First-principles data

With r2SCAN, we obtain for tetragonal Ir2Mg2Ba (I4/mmm, #139) an ε_1 at 633 nm of 8.7 and an Im(ε) at 633 nm of 24.
With r²SCAN+rVV10, we obtain for rhombohedral As2Te2S (R-3m, #166) an electric field gradient (EFG) V_zz at sulfur nuclei of -0.147 ×10²¹ V/m², a quadrupole asymmetry parameter for sulfur of 0.00, a magnitude of e²qQ/h at the S site of 0.247 MHz and a highest nuclear quadrupole resonance frequency of sulfur of 0.124 MHz.